First-principles data

Calculations on orthorhombic Ti2NbAl5 in Pmm2, orthorhombic with GGA-PBEsol yield a cell volume V of 126.0 Å³, a number of atoms in the cell of 8 and a volume per atom of 15.75 Å³.

With rev-vdW-DF2, we obtain for orthorhombic BiGaSe3 in Ama2, orthorhombic a cell volume V of 585.6 Å³ and a number of atoms in the cell of 20.

With PET-OMat-S (machine-learned potential), we obtain for rhombohedral YLaO3 in R32, rhombohedral a cell volume V (hexagonal axes, Z = 6) of 487.5 Å³ and a volume per atom of 16.25 Å³.

With r²SCAN, we obtain for rhombohedral BeB2O4 in R-3, rhombohedral a cell volume V (hexagonal axes) of 893.3 Å³ and a number of atoms in the cell of 126.

Calculations on tetragonal Nb2MnIn in P4/mmm, tetragonal with r²SCAN yield a cell volume V of 67.97 Å³ and a number of atoms in the cell of 4.

Calculations on WPt4Ag3 in I4/mmm with EAM (force field) yield a cell volume V of 252.1 Å³, a number of formula units Z of 2 and a volume per atom of 15.76 Å³.

With SCAN, we obtain for D022 VPt3 in I4/mmm, tetragonal a cell volume V (Z = 2) of 115.2 Å³ and a volume per atom of 14.40 Å³.

With r²SCAN, we obtain for monoclinic TaPd2Ge3 in P21/m, monoclinic a cell volume V (Z = 4) of 393.1 Å³.

With GGA-PBEsol, we obtain for GaAl7P8 in R3m a cell volume V (hexagonal axes) of 980.5 Å³ and a number of formula units Z of 3.

With r²SCAN, we obtain for tetragonal NaInF4 in I41/amd, tetragonal a cell volume V (24 atoms) of 286.6 Å³.

With r²SCAN, we obtain for orthorhombic KMnC4Sb in Immm, orthorhombic a cell volume V of 513.0 Å³ and a number of atoms in the cell of 28.

With GGA-PBEsol, we obtain for hexagonal Li3As in P63/mmc, hexagonal a cell volume V (Z = 2) of 127.9 Å³ and a volume per atom of 15.98 Å³.